Computed values

Q: What does rVV10 give for Mo2Re2S5TeSe2 (Pm)?
A: The cell volume V is 240.6 Å³ and the number of formula units Z is 1.

Task: estimate the RPBE result for Cr₂ZnSe₄ (Fd3̄m).
Answer: cell volume V 1231 Å³, number of atoms in the cell 56 and volume per atom 21.98 Å³

Task: estimate the r2SCAN+rVV10 result for Ir₃ThB₂ (P6/mmm).
Answer: cell volume V 82.98 Å³ and number of atoms in the cell 6

Q: What does PBEsol give for CoTi₃Sn₃SeS (P6̄)?
A: The cell volume V (Z = 1) is 163.1 Å³ and the volume per atom is 18.12 Å³.

Task: estimate the PBEsol result for MgK₂F₄ (I4/mmm).
Answer: cell volume V (14 atoms) 205.9 Å³

Q: What does r²SCAN give for Mo₂AlLiN₄ (Pnnm)?
A: The cell volume V is 144.0 Å³ and the number of atoms in the cell is 16.

Q: What does rev-vdW-DF2 give for YBi2Te4 (R-3m)?
A: The cell volume V (hexagonal axes, Z = 3) is 724.7 Å³.

Q: What does MACE-MPA-0 (machine-learned potential) give for SnZr₄C₂Sb (P6̄m2)?
A: The cell volume V is 142.8 Å³ and the number of atoms in the cell is 8.

Task: estimate the r2SCAN+rVV10 result for RhInCs₂Te₂Se₂ (R3̄m).
Answer: cell volume V (hexagonal axes) 728.4 Å³ and number of formula units Z 3

Task: estimate the r²SCAN result for Fe6Co5Ni (Cmmm).
Answer: cell volume V (24 atoms) 274.3 Å³

Task: estimate the r2SCAN+U result for TiKO₂ (I4̄2d).
Answer: cell volume V (Z = 4) 253.6 Å³

Q: What does MACE-MPA-0 (machine-learned potential) give for TiHfZr₂O₈ (Immm)?
A: The cell volume V is 300.5 Å³ and the number of formula units Z is 2.

Task: estimate the r2SCAN+rVV10 result for BiCa₂ (I4/mmm).
Answer: cell volume V 391.0 Å³ and number of atoms in the cell 12

Task: estimate the PET-OMAD-S (machine-learned potential) result for beta-HgS (F-43m).
Answer: cell volume V (Z = 4) 202.6 Å³

Task: estimate the PBE result for K5NBr2 (P4/mmm).
Answer: cell volume V 277.6 Å³, number of atoms in the cell 8 and volume per atom 34.70 Å³

Task: estimate the HSE06 result for CdB₂SiO₆ (R3̄).
Answer: cell volume V (hexagonal axes, Z = 3) 274.4 Å³ and volume per atom 9.147 Å³

Q: What does r2SCAN+D3(BJ)-ATM give for RhKO₂ (P3̄m1)?
A: The cell volume V is 50.98 Å³ and the number of formula units Z is 1.

Task: estimate the Stillinger-Weber (force field) result for ordered Hg₀.₂Zn₀.₈Te (I4̄).
Answer: cell volume V 587.3 Å³ and number of atoms in the cell 20

Q: What does PET-OMAD-S (machine-learned potential) give for AlGaAsSb (P3m1)?
A: The cell volume V (4 atoms) is 102.4 Å³.

Task: estimate the PBE0 result for Sr3CaHf4O12 (Pm).
Answer: cell volume V (20 atoms) 268.6 Å³

Q: What does HSE06 give for Ga₂Ir₂ScSr (P3̄m1)?
A: The cell volume V is 122.4 Å³ and the number of formula units Z is 1.

Task: estimate the r²SCAN result for Sr3Al2VO9 (P-3m1).
Answer: cell volume V (15 atoms) 164.4 Å³ and volume per atom 10.96 Å³

Q: What does PBE give for SnAgLiSb₂ (P4̄m2)?
A: The cell volume V is 142.5 Å³ and the number of atoms in the cell is 5.

Q: What does PBE give for molybdenum mononitride (P6₃/mmc)?
A: The cell volume V (8 atoms) is 80.70 Å³ and the volume per atom is 10.09 Å³.

Q: What does r²SCAN give for IrEuCa₂O₆ (R3̄)?
A: The cell volume V (hexagonal axes) is 403.2 Å³ and the number of formula units Z is 3.

Task: estimate the r2SCAN+rVV10 result for CuBi₇Sb₂₄Se₄₈ (Cm).
Answer: cell volume V 4523 Å³ and number of formula units Z 2

Q: What does PBEsol give for Li2TlMnBr6 (P-1)?
A: The cell volume V is 282.9 Å³ and the number of atoms in the cell is 10.

Q: What does r²SCAN give for Ca5Li (P-1)?
A: The cell volume V (Z = 1) is 238.9 Å³.

Task: estimate the LDA result for HfTe2 (P-3m1).
Answer: cell volume V (3 atoms) 82.91 Å³

Task: estimate the PBE result for Pt₅La (P6/mmm).
Answer: cell volume V 114.1 Å³, number of formula units Z 1 and volume per atom 19.01 Å³

Task: estimate the PET-OMat-S (machine-learned potential) result for Al₃RuNi (Cmcm).
Answer: cell volume V 267.9 Å³, number of formula units Z 4 and volume per atom 13.39 Å³

Q: What does r2SCAN+U give for Li4V5O8(AsO4)3 (Pm)?
A: The cell volume V (Z = 1) is 387.5 Å³ and the volume per atom is 12.11 Å³.